| Formula | Theory | Remark | Result |
|---|---|---|---|
| amorphous silicon-carbon (55 at.% Si and 45 at.% C, density 2.680 g/cm³) | r2SCAN+rVV10 | a learned potential made the glass; this method failed its lab check; its conductivities tend to be low | thermal conductivity (Allen-Feldman, 100 K) 0.502 W m-1 K-1; thermal conductivity (Allen-Feldman, 150 K) 0.789 W m-1 K-1; thermal conductivity (Allen-Feldman, 200 K) 0.987 W m-1 K-1; thermal conductivity (Allen-Feldman, 250 K) 1.12 W m-1 K-1; thermal conductivity (Allen-Feldman, 400 K) 1.32 W m-1 K-1; thermal conductivity (Allen-Feldman, 500 K) 1.38 W m-1 K-1 |
| amorphous Zn68Sn25Al7 oxide | r2SCAN+rVV10 | a learned potential made the glass; this method failed its lab check; its conductivities tend to be low | thermal conductivity (Allen-Feldman, 600 K) 0.897 W m-1 K-1 |
| amorphous La0.5Hf0.4Pb0.1Ox | r2SCAN+rVV10 | a learned potential made the glass; this method failed its lab check; its conductivities tend to be low | thermal conductivity (Allen-Feldman, 100 K) 0.392 W m-1 K-1; thermal conductivity (Allen-Feldman, 150 K) 0.518 W m-1 K-1; thermal conductivity (Allen-Feldman, 200 K) 0.605 W m-1 K-1; thermal conductivity (Allen-Feldman, 250 K) 0.664 W m-1 K-1; thermal conductivity (Allen-Feldman, 400 K) 0.751 W m-1 K-1; thermal conductivity (Allen-Feldman, 500 K) 0.776 W m-1 K-1 |
| amorphous Si62Mg17Y11Al10 oxynitride with 56% N | r2SCAN+rVV10 | a learned potential made the glass; this method failed its lab check; its conductivities tend to be low | thermal conductivity (Allen-Feldman, 100 K) 0.450 W m-1 K-1; thermal conductivity (Allen-Feldman, 150 K) 0.687 W m-1 K-1; thermal conductivity (Allen-Feldman, 200 K) 0.863 W m-1 K-1; thermal conductivity (Allen-Feldman, 250 K) 0.992 W m-1 K-1; thermal conductivity (Allen-Feldman, 400 K) 1.21 W m-1 K-1; thermal conductivity (Allen-Feldman, 500 K) 1.29 W m-1 K-1 |
| amorphous Hf0.36Si0.26Nb0.23Y0.15Ox | r2SCAN+rVV10 | a learned potential made the glass; this method failed its lab check; its conductivities tend to be low | thermal conductivity (Allen-Feldman, 100 K) 0.370 W m-1 K-1; thermal conductivity (Allen-Feldman, 150 K) 0.503 W m-1 K-1; thermal conductivity (Allen-Feldman, 200 K) 0.599 W m-1 K-1; thermal conductivity (Allen-Feldman, 250 K) 0.670 W m-1 K-1; thermal conductivity (Allen-Feldman, 400 K) 0.789 W m-1 K-1; thermal conductivity (Allen-Feldman, 500 K) 0.828 W m-1 K-1 |
| amorphous Ge50Si11Se39 | r2SCAN+rVV10 | a learned potential made the glass; this method failed its lab check; its conductivities tend to be low | thermal conductivity (Allen-Feldman, 100 K) 0.194 W m-1 K-1; thermal conductivity (Allen-Feldman, 150 K) 0.211 W m-1 K-1; thermal conductivity (Allen-Feldman, 200 K) 0.218 W m-1 K-1; thermal conductivity (Allen-Feldman, 250 K) 0.222 W m-1 K-1; thermal conductivity (Allen-Feldman, 400 K) 0.226 W m-1 K-1; thermal conductivity (Allen-Feldman, 500 K) 0.227 W m-1 K-1 |
| amorphous B55Si28H17 at 1.849 g/cm³ | r2SCAN+rVV10 | a learned potential made the glass; this method failed its lab check; its conductivities tend to be low | thermal conductivity (Allen-Feldman, 100 K) 0.275 W m-1 K-1; thermal conductivity (Allen-Feldman, 150 K) 0.380 W m-1 K-1; thermal conductivity (Allen-Feldman, 200 K) 0.447 W m-1 K-1; thermal conductivity (Allen-Feldman, 250 K) 0.490 W m-1 K-1; thermal conductivity (Allen-Feldman, 400 K) 0.554 W m-1 K-1; thermal conductivity (Allen-Feldman, 500 K) 0.573 W m-1 K-1 |
| amorphous Zn52Ga38Si10 oxide | r2SCAN+rVV10 | a learned potential made the glass; this method failed its lab check; its conductivities tend to be low | thermal conductivity (Allen-Feldman, 600 K) 0.834 W m-1 K-1 |
| amorphous Al0.4Zn0.34In0.26Ox | r2SCAN+rVV10 | a learned potential made the glass; this method failed its lab check; its conductivities tend to be low | thermal conductivity (Allen-Feldman, 100 K) 0.423 W m-1 K-1; thermal conductivity (Allen-Feldman, 150 K) 0.578 W m-1 K-1; thermal conductivity (Allen-Feldman, 200 K) 0.690 W m-1 K-1; thermal conductivity (Allen-Feldman, 250 K) 0.769 W m-1 K-1; thermal conductivity (Allen-Feldman, 400 K) 0.897 W m-1 K-1; thermal conductivity (Allen-Feldman, 500 K) 0.936 W m-1 K-1 |
| amorphous Ta0.69Si0.31Ox | r2SCAN+rVV10 | a learned potential made the glass; this method failed its lab check; its conductivities tend to be low | thermal conductivity (Allen-Feldman, 600 K) 0.776 W m-1 K-1 |
| amorphous Te0.55Se0.32Ge0.13 | r2SCAN+rVV10 | a learned potential made the glass; this method failed its lab check; its conductivities tend to be low | thermal conductivity (Allen-Feldman, 100 K) 0.121 W m-1 K-1; thermal conductivity (Allen-Feldman, 150 K) 0.125 W m-1 K-1; thermal conductivity (Allen-Feldman, 200 K) 0.127 W m-1 K-1; thermal conductivity (Allen-Feldman, 250 K) 0.128 W m-1 K-1; thermal conductivity (Allen-Feldman, 400 K) 0.128 W m-1 K-1; thermal conductivity (Allen-Feldman, 500 K) 0.129 W m-1 K-1 |
| amorphous Sn0.47Zn0.3Zr0.23Ox | r2SCAN+rVV10 | a learned potential made the glass; this method failed its lab check; its conductivities tend to be low | thermal conductivity (Allen-Feldman, 600 K) 1.02 W m-1 K-1 |